Simulation summary

r2SCAN meta-GGA run on In₂O₆SnSr in R3̄, at 300 K finished: median mean free path Λ of thermal energy carriers = 57 nm, median group velocity vg of the heat carriers = 3.2 km/s, median lifetime of heat-carrying phonons = 16 ps
r2SCAN+rVV10 run on MnSe₄Te in C2/m, at 300 K finished: median mean free path Λ of thermal energy carriers = 30 nm, median group velocity vg of the heat carriers = 2.0 km/s, median lifetime of heat-carrying phonons = 12 ps
r2SCAN+U run on CrO₄Zr in P2/c, at 600 K finished: median mean free path Λ of thermal energy carriers = 11 nm, median group velocity vg of the heat carriers = 4.0 km/s, median lifetime of heat-carrying phonons = 2.4 ps
r2SCAN meta-GGA run on CoS₃TlU in Cmcm, at 300 K finished: median mean free path Λ of thermal energy carriers = 5.9 nm, median group velocity vg of the heat carriers = 1.5 km/s, median lifetime of heat-carrying phonons = 3.9 ps
r2SCAN meta-GGA run on BiGaTeO6 in P312, at 300 K finished: median mean free path Λ of thermal energy carriers = 23 nm, median group velocity vg of the heat carriers = 2.4 km/s, median lifetime of heat-carrying phonons = 11 ps
r2SCAN+rVV10 run on O₁₂Se₂TlV₃ in P6₃, at 600 K finished: median mean free path Λ of thermal energy carriers = 1.4 nm, median group velocity vg of the heat carriers = 1.6 km/s, median lifetime of heat-carrying phonons = 0.84 ps
r2SCAN meta-GGA run on CuAl2O4 in I41/amd, at 300 K finished: median mean free path Λ of thermal energy carriers = 8.2 nm, median group velocity vg of the heat carriers = 4.0 km/s, median lifetime of heat-carrying phonons = 2.3 ps
r2SCAN meta-GGA run on AlB₂Fe₂ in Cmmm, at 300 K finished: median mean free path Λ of thermal energy carriers = 65 nm, median group velocity vg of the heat carriers = 4.1 km/s, median lifetime of heat-carrying phonons = 15 ps
r2SCAN+U run on BiIrNiO₆ in P4₂nm, at 600 K finished: median mean free path Λ of thermal energy carriers = 31 nm, median group velocity vg of the heat carriers = 2.9 km/s, median lifetime of heat-carrying phonons = 8.4 ps
r2SCAN meta-GGA run on α-SV₃, at 300 K finished: median mean free path Λ of thermal energy carriers = 68 nm, median group velocity vg of the heat carriers = 3.9 km/s, median lifetime of heat-carrying phonons = 13 ps
r2SCAN meta-GGA run on AsOYZn in P4/nmm, at 300 K finished: median mean free path Λ of thermal energy carriers = 15 nm, median group velocity vg of the heat carriers = 2.6 km/s, median lifetime of heat-carrying phonons = 6.5 ps
r2SCAN meta-GGA run on InGa7As8 in F-43m, at 300 K finished: median mean free path Λ of thermal energy carriers = 260 nm, median group velocity vg of the heat carriers = 2.4 km/s, median lifetime of heat-carrying phonons = 85 ps
r2SCAN meta-GGA run on GaO₆Y₃ in Cmc2₁, at 600 K finished: median mean free path Λ of thermal energy carriers = 20 nm, median group velocity vg of the heat carriers = 3.3 km/s, median lifetime of heat-carrying phonons = 4.9 ps
r2SCAN+rVV10 run on stibioclaudetite (AsO₃Sb) in P2₁/c, at 300 K finished: median mean free path Λ of thermal energy carriers = 15 nm, median group velocity vg of the heat carriers = 1.7 km/s, median lifetime of heat-carrying phonons = 8.9 ps
r2SCAN+rVV10 run on Ba₂K₃S₆U in C2/m, at 300 K finished: median mean free path Λ of thermal energy carriers = 23 nm, median group velocity vg of the heat carriers = 2.0 km/s, median lifetime of heat-carrying phonons = 11 ps
r2SCAN meta-GGA run on CaNbO3 in Pnma, at 600 K finished: median mean free path Λ of thermal energy carriers = 8.8 nm, median group velocity vg of the heat carriers = 3.5 km/s, median lifetime of heat-carrying phonons = 2.4 ps
r2SCAN meta-GGA run on CuP₃Si₂ in Imm2, at 600 K finished: median mean free path Λ of thermal energy carriers = 130 nm, median group velocity vg of the heat carriers = 3.8 km/s, median lifetime of heat-carrying phonons = 30 ps
r2SCAN meta-GGA run on HfTi2Ni3PdAs4 in Pm, at 600 K finished: median mean free path Λ of thermal energy carriers = 27 nm, median group velocity vg of the heat carriers = 2.6 km/s, median lifetime of heat-carrying phonons = 8.3 ps
r2SCAN meta-GGA run on As₂CuMg₂O₈ in P1̄, at 600 K finished: median mean free path Λ of thermal energy carriers = 20 nm, median group velocity vg of the heat carriers = 3.0 km/s, median lifetime of heat-carrying phonons = 5.8 ps
r2SCAN meta-GGA run on CaN₄P₂ in Cc, at 600 K finished: median mean free path Λ of thermal energy carriers = 7.2 nm, median group velocity vg of the heat carriers = 3.7 km/s, median lifetime of heat-carrying phonons = 2.0 ps
r2SCAN meta-GGA run on half-Heusler HfCoSb in F-43m, at 300 K finished: median mean free path Λ of thermal energy carriers = 63 nm, median group velocity vg of the heat carriers = 2.7 km/s, median lifetime of heat-carrying phonons = 21 ps
r2SCAN meta-GGA run on ThTi2O6 in C2/c, at 600 K finished: median mean free path Λ of thermal energy carriers = 15 nm, median group velocity vg of the heat carriers = 2.8 km/s, median lifetime of heat-carrying phonons = 4.9 ps
r2SCAN meta-GGA run on AgGeY in F4̄3m, at 600 K finished: median mean free path Λ of thermal energy carriers = 38 nm, median group velocity vg of the heat carriers = 2.3 km/s, median lifetime of heat-carrying phonons = 13 ps
r2SCAN meta-GGA run on InPO₄ (indium phosphate) in Pnma, at 600 K finished: median mean free path Λ of thermal energy carriers = 11 nm, median group velocity vg of the heat carriers = 2.9 km/s, median lifetime of heat-carrying phonons = 3.3 ps
r2SCAN meta-GGA run on MgRu2O6 in P42/mnm, at 300 K finished: median mean free path Λ of thermal energy carriers = 79 nm, median group velocity vg of the heat carriers = 3.9 km/s, median lifetime of heat-carrying phonons = 18 ps
r2SCAN+rVV10 run on Pt₂Se₆Sn in C2/m, at 600 K finished: median mean free path Λ of thermal energy carriers = 42 nm, median group velocity vg of the heat carriers = 2.3 km/s, median lifetime of heat-carrying phonons = 16 ps
r2SCAN meta-GGA run on Ca2CuAlO5 in Ima2, at 600 K finished: median mean free path Λ of thermal energy carriers = 9.7 nm, median group velocity vg of the heat carriers = 3.8 km/s, median lifetime of heat-carrying phonons = 2.2 ps
r2SCAN meta-GGA run on Ba2Ta2TeO10 in Pbca, at 300 K finished: median mean free path Λ of thermal energy carriers = 34 nm, median group velocity vg of the heat carriers = 2.3 km/s, median lifetime of heat-carrying phonons = 14 ps
r2SCAN+U run on ilmenite-type sodium manganese trichloride, at 300 K finished: median mean free path Λ of thermal energy carriers = 11 nm, median group velocity vg of the heat carriers = 2.0 km/s, median lifetime of heat-carrying phonons = 4.8 ps
r2SCAN meta-GGA run on K₄Na₂O₆Te in P2₁/c, at 300 K finished: median mean free path Λ of thermal energy carriers = 7.0 nm, median group velocity vg of the heat carriers = 2.3 km/s, median lifetime of heat-carrying phonons = 2.7 ps
r2SCAN+U run on Ba2Co(BO3)2 in C2/m, at 600 K finished: median mean free path Λ of thermal energy carriers = 3.0 nm, median group velocity vg of the heat carriers = 2.3 km/s, median lifetime of heat-carrying phonons = 1.3 ps
r2SCAN meta-GGA run on cooperite (platinum(II) sulfide), at 300 K finished: median mean free path Λ of thermal energy carriers = 190 nm, median group velocity vg of the heat carriers = 2.5 km/s, median lifetime of heat-carrying phonons = 71 ps